Computed values

Crystal & Space group & System & Method & Result \\
\hline
Ca$_7$H$_{12}$Cl$_2$ & No. 174 & - & GW (G₀W₀@r2SCAN) & theoretical direct gap E$_g$^dir 6.32 eV; quasiparticle renormalization factor Z at the VBM 0.79; renormalisation factor Z at the conduction-band minimum 0.81 \\
Zr$_2$RuPtBi$_2$ & No. 122 & - & r²SCAN & basal-plane hole effective mass 0.69 m_0; hole effective mass along c 0.78 m_0 \\
Ba$_2$HfZrS$_6$ & No. 225 & - & r2SCAN+rVV10 & energy above the hull (EAH) 32 meV/atom; atomisation energy per atom 5.69 eV per atom; theoretical density 4.91 g/cc; energy of formation including the spin-orbit interaction -2.130 eV per atom \\
Mg$_3$Zn$_4$O$_7$ & No. 44 & neutral vacancy on the Zn sublattice ($\mathrm{V_{Zn}}$) (site 2 of 2), pure-element reservoirs, 28-atom supercell & PBEsol & defect formation energy 5.9 eV \\
ZrPo3 & P21/m & - & r2SCAN+rVV10 & atomic volume 32 Å^3/atom \\
BaSr$_2$Y$_6$O$_{12}$ & No. 174 & - & r²SCAN & average on-site force constant of Ba 82 N/m; average on-site force constant of Sr 134 N/m; average on-site force constant of Y 238 N/m; average on-site force constant of O 140 N/m \\
Cs$_2$TlAg$_2$Br$_7$ & No. 139 & - & HSE06 & theoretical bandgap energy 0.0 eV \\
La$_3$Fe$_3$Ga & No. 63 & - & r²SCAN & V$_{zz}$(Ga) 5.39 ×10²¹ V/m²; gallium electric field gradient (EFG) asymmetry parameter 0.53; absolute value of the nuclear quadrupole coupling constant of gallium 22.3 MHz; highest Ga NQR frequency 11.7 MHz \\
MoZn$_3$ & No. 194 & - & r²SCAN & mean atoms-in-molecules (AIM) charge on Mo 0.23 e; mean atoms-in-molecules (AIM) charge on Zn -0.08 e \\
CoNi$_7$Ge$_4$ & No. 6 & neutral vacancy on the Ni sublattice ($\mathrm{V_{Ni}}$) (site 5 of 7), cell size N$_{atoms}$ = 24 & HSE06 & N(E) within ~0.4 eV of E$_F$ 0.292 states/eV per atom \\
Sc2Rh4InAl & P4/mmm & - & r²SCAN & shear modulus G 87.6 GPa; Young's modulus 225 GPa; Poisson's coefficient ν 0.28; theoretical density 8.58 g/cc; bulk modulus 172 GPa; universal elastic anisotropy (A$_U$) 0.02 \\
Li$_5$Br$_4$Cl & No. 156 & - & r2SCAN + SOC & valence-band spin splitting 0.00 meV; conduction-band spin splitting 0.00 meV \\